Formula, Symmetry, Case, Functional, Remark, Result
Au₂U, P6/mmm, -, PBEsol+SOC, not the ground state, net magnetic moment μ 0.66 μB/atom
K₅Pb₂S₅, C2/m, -, r²SCAN+rVV10, has imaginary modes; without LO-TO splitting, top zone-centre optical mode 294 cm-1
niocalite Ca₇FNbO₁₇Si₄, -, -, r²SCAN, -, powder SHG coefficient 0.20 pm/V; maximum SHG coefficient d for parallel pump and harmonic polarizations 0.28 pm/V; Miller's ratio 0.026 pm/V
Mn₃Pt₇, Cmmm, -, r²SCAN, -, E_f -0.56 eV/atom
hexagonal La₂O₃, -, defect pair of N replacing O and an O-site vacancy, HSE06, the host may rearrange around N_O(+2); a level of N_O–v_O may be missing, pair binding energy (energy cost of separating the pair) for N(O) (q = +2) + V(O) (q = +2) ⇌ (N(O)-V(O)) (q = +4) -0.33 eV
Ag₂Cu₃, C2/m, -, GGA-PBEsol, -, K_0 143 GPa
amorphous Co₀.₅Ta₀.₅, -, -, r²SCAN, a learned potential made the glass, phonon heat capacity C_v(100 K) in the harmonic approximation 0.136 J g⁻¹ K⁻¹; phonon heat capacity C_v(150 K) in the harmonic approximation 0.169 J g⁻¹ K⁻¹; phonon heat capacity C_v(200 K) in the harmonic approximation 0.184 J g⁻¹ K⁻¹; phonon heat capacity C_v(250 K) in the harmonic approximation 0.192 J g⁻¹ K⁻¹; phonon heat capacity C_v(300 K) in the harmonic approximation 0.197 J g⁻¹ K⁻¹; phonon heat capacity C_v(400 K) in the harmonic approximation 0.201 J g⁻¹ K⁻¹
Th3P4-type Sb₄Th₃, -, negative charge carriers (e⁻), r²SCAN with spin–orbit coupling, "The undoped crystal's own electrons and holes change the coefficient by 10 μV/K or more up to 10¹⁹ per cm³ at 300 K, up to 10²⁰ at 600 K and up to 10²⁰ at 900 K, and the second set's often at heavier doping and lower temperature too. Those values, of which some even have their sign reversed, hang on the gap, and on giving electrons and holes the same relaxation time. r2SCAN usually makes a gap too narrow. HSE06 gives these bands a gap of 0.07 eV", "S (600 K, doping 1e+18 cm⁻³) -1 μV/K; S (600 K, doping 1e+19 cm⁻³) -39 μV/K; S (600 K, doping 1e+20 cm⁻³) -121 μV/K; S (600 K, doping 1e+21 cm⁻³) -71 μV/K"
"hydrogenated amorphous silicon, with 10% H", -, holes trapped by the film itself, HSE06, this method failed its lab check in oxides; a learned potential made the glass, site-to-site spread (1σ) of the (+1/0) transition level above the valence band maximum 0.11 eV
O₁₂Pr₅Ta₂, C2/m, -, r²SCAN, -, splitting between the top valence band and the next same-spin band 2.84 eV
MnZn2, P6/mmm, -, r²SCAN, -, imaginary part of the dielectric constant due to interband transitions at 3 eV 23; imaginary part of the dielectric constant due to interband transitions at 5 eV 7.2
fibrous red phosphorus (P), -, calculated at 600 K, r²SCAN+rVV10, -, third-order anharmonic force in classically sampled thermal configurations as a percent of the harmonic force 20; four-phonon scattering as a percentage of all scattering of heat-carrying phonons 17; tunnelling contribution as a percentage of thermal conductivity 10
Li₂S₃Si, Imm2, -, RS-DDH, -, calculated E_g (direct) 3.305 eV
RuGa on β-Ga2O3(-201), -, -, r²SCAN, -, interfacial energy σ 1.56 J m-2
GeNi₂Rh₂Si, P4mm, -, r²SCAN, -, plasma frequency 3.81 eV; rms band velocity at the Fermi level 3.13 ×10⁵ m/s; product of resistivity and mean free path 11.2 ×10⁻¹⁶ Ω m²; minimum plasma frequency 3.65 eV; Drude plasma energy (maximum over directions) 3.89 eV; ρ × λ (best axis) 11.1 ×10⁻¹⁶ Ω m²
Co₂Ni₉Pd, P4/mmm, -, HSE06, -, calculated bandgap energy 0.00 eV
Cd₅Cl₆MgP₂, P-3m1, -, r²SCAN+rVV10 shifted to the HSE06 gap, -, static refractive index n(0) 2.10; electronic dielectric constant 4.40; n at 589 nm 2.19; long-wavelength refractive-index anisotropy 0.067; birefringence at 589 nm 0.078; V_d 17
La7Rh5, C2/m, -, r²SCAN, -, elastic shear modulus 16.9 GPa; elastic modulus 46.3 GPa; Poisson's ratio ν 0.37; theoretical density 7.43 g/cm^3; bulk modulus 58.4 GPa; universal anisotropy index (5G_V/G_R + K_V/K_R − 6) 1.3
NaLiZrF6, P312, -, r²SCAN, -, frequency of the lowest Γ-point optical mode (negative values denote imaginary frequencies) 97.80 cm-1; average electronic part of the relative permittivity 2.048; directionally averaged long-wavelength refractive index 1.431; Δn (n_e − n_o) -0.041
InS₆Ta₃, P6₃/mcm, -, r²SCAN, -, DOS(E_F) (with SOC) 0.44 per eV per atom
Ag₂BaO₄, I4₁/a, positive charge carriers (holes), r²SCAN with spin–orbit coupling, "The undoped crystal's own electrons and holes change the coefficient by 10 μV/K or more up to 10¹⁹ per cm³ at 900 K, and the second set's often at heavier doping and lower temperature too. Those values hang on the gap, and on giving electrons and holes the same relaxation time. r2SCAN usually makes a gap too narrow; The holes are so heavy that they may hop rather than move in bands, which the calculation assumes", "S (600 K, doping 1e+18 cm⁻³) 865 μV/K; S (600 K, doping 1e+19 cm⁻³) 667 μV/K; S (600 K, doping 1e+20 cm⁻³) 468 μV/K; S (600 K, doping 1e+21 cm⁻³) 271 μV/K"
antiperovskite CSc₃Sn, -, single antimony impurity atom, r²SCAN, it replaces Sn; with a chemical potential of -2.75 eV for the replaced atom, solution energy relative to the elemental solute -2.78 eV
Li3Y3Pd2PtSi3, Imm2, -, AM05, doubtful: it includes the strain energy of another functional's geometry, E_f -0.76 eV/atom
Al₃Ca₂Pd, R-3m, -, r²SCAN, -, "near-Fermi-level density of states (DOS, window half-width ≈ 0.2 eV) 0.448 states/eV per atom; polarization-averaged intraband plasma energy 5.041 eV; intraband plasma frequency ω_p (E ∥ ab) 5.197 eV; Drude plasma frequency for light polarized along c 4.713 eV; product of resistivity and electron mean free path, averaged over directions 13.79 10⁻¹⁶ Ω m²; ab-plane ρ × λ 13.29 10⁻¹⁶ Ω m²"
AgBaPdSb₂, I-4m2, -, r²SCAN+rVV10, -, unscreened free-electron (Drude) plasma energy 4.03 eV; energy of the lowest plasmon mode 11.95 eV; solar absorptance of an opaque sample 52 %; T_lum (film thickness 10 nm) 37 %; width of the hyperbolic region 0.00 eV; mean interband ε″ (800–2500 nm) 16
Co₆Hf₅Sc, Immm, -, r²SCAN with spin–orbit coupling, -, hardness parameter κ 1.78; theoretical limit of the magnetic energy product (BH)_max 19 kJ/m³; spin magnetization μ₀M 0.31 T
cubic ZnS(110)/rhombohedral KHoS₂(10-11), -, -, r²SCAN+rVV10 with HSE06 band edges, 4f levels left out, band offset VBM(ZnS) − VBM(KHoS₂) -0.0576 eV; band offset CBM(ZnS) − CBM(KHoS₂) 0.166 eV
CaFeOTe, P2₁/m, -, HSE06, -, calculated bandgap energy 2.56 eV
β1-Ni₃Si, -, +2% uniaxial strain parallel to [110], PET-OMAD-S (machine-learned potential), -, frequency of the lowest Γ-point optical mode (negative values denote imaginary frequencies) 193.3 cm-1
Fe₂O₉S₂, C2/m, -, "harmonic phonons (r²SCAN+U, with PBEsol+U's Born charges)", -, "minimum Γ-point optical phonon frequency using r2SCAN with a Hubbard U correction (imaginary modes negative) 13 cm-1; r2SCAN+U maximum zone-center phonon frequency without the nonanalytic correction 1208 cm-1; wavenumber of the softest cell-doubling mode from r²SCAN+U (negative when imaginary) -15 cm-1; lowest phonon frequency ω_min in r2SCAN+U (negative if imaginary, otherwise set to 0) -18 cm-1; maximum phonon frequency ω_max calculated with r²SCAN+U 1271 cm-1"
PtSc₂Si₂, P4/mbm, -, r²SCAN, -, volume per atom 16.7 Å³/atom
Mg₀.₇₅Cd₀.₂₅GeAs₂, I-42d, disordered solid solution, HSE06, -, calculated bowing constant of the band gap 0.08 eV